DFT results

PBEsol predicts that InNbO4 [P2/c] has a cell volume of 144.5 Å³, a number of formula units Z of 2 and a volume per atom of 12.05 Å³.
PBEsol gives cristobalite-type AsBO$_4$ a volume of the unit cell of 139.3 Å³ and a number of atoms in the cell of 12.
PBEsol gives hexagonal BaNiSe$_3$ [P6$_3$/mmc, no. 194] a unit cell volume (10 atoms) of 229.3 Å³ and a volume per atom of 22.93 Å³.
r2SCAN predicts that triclinic BaF$_7$KPt [P1, no. 1] has a unit-cell volume of 167.5 Å³, a number of formula units Z of 1 and a volume per atom of 16.75 Å³.
LDA gives orthorhombic Br$_2$Cl$_3$INa$_2$S [Fmm2, no. 42] (remark: doubtful: it relaxed to a cell whose proportions differ from the given one's by over 8%) a conventional cell volume of 944.7 Å³, a number of atoms in the cell of 36 and a volume per atom of 26.24 Å³.
PET-OMAD-S (machine-learned potential) gives rhombohedral Pb$_4$SSnTe$_4$ [R$\bar{3}$m, no. 166] a unit cell volume (hexagonal axes) of 939.2 Å³ and a number of atoms in the cell of 30.
r2SCAN gives monoclinic CuLa$_2$S$_4$ [P2$_1$/c, no. 14] a unit-cell volume of 620.2 Å³ and a number of formula units Z of 4.
PET-MAD-S 1.6 (machine-learned potential) gives tetragonal NaScSe$_2$ [I4$_1$/amd, no. 141] a unit cell volume of 359.1 Å³ and a number of atoms in the cell of 16.